r2SCAN+rVV10 run on tetragonal Ag₄GaTe₅ (space group I4/m) finished: states at the Fermi level per eV per atom of its element (Ag 4d) = 0.16, states at the Fermi level per eV per atom of its element (Ga 4s) = 0.13, states at the Fermi level per eV per atom of its element (Ga 4p) = 0.10, states at the Fermi level per eV per atom of its element (Te 5s) = 0.016, states at the Fermi level per eV per atom of its element (Te 5p) = 0.71
r2SCAN+rVV10 run on trigonal YbMg₂Bi₂ (space group P-3m1) finished: formation energy = -0.65 eV per atom